Simulation summary

With DD-RSH-CAM, we obtain for ZrSi3C4 (P-4m2) a calculated E_g^dir of 1.764 eV.

With HSE06, we obtain for ScInAl2N4 (C2/m) (+1.6% biaxial strain in the (100) plane, other dimensions held) a calculated E_g^dir of 3.342 eV.

Calculations on Mg3ZnO4 (C2/m) (-0.75% biaxial strain in the (100) plane) with HSE06 yield a calculated E_g^dir of 5.699 eV.

With PBEsol, we obtain for zinc hexafluorostannate (Fm-3m) a calculated E_g^dir of 3.323 eV.

With r²SCAN+rVV10, we obtain for MgZrRhIn (F-43m) a calculated E_g^dir of 1.376 eV.

Calculations on Na3MoO3F3 (R3) with HSE06 yield a calculated E_g^dir of 5.750 eV.

Calculations on C6H6N2O4S (Cc) (at 3 GPa) with GLLB-SC yield a calculated E_g^dir of 3.689 eV.

With MN12-SX, we obtain for W3MoSe8 (P-6m2) a calculated E_g^dir of 1.583 eV.

Calculations on NiZnC4N4 (P42/mcm) (at 3 GPa) with r²SCAN0 yield a calculated E_g^dir of 6.091 eV.

Calculations on Ba2SrPbTe4 (P2/m) with RS-DDH+SOC yield a calculated E_g^dir of 2.343 eV.

With LDA (VWN), we obtain for BaLaAgS3 (Cmcm) (+3% uniaxial strain along [001]) a calculated E_g^dir of 2.032 eV.

Calculations on copper zinc tin sulfide (P-42m) with HSE06 yield a calculated E_g^dir of 1.096 eV.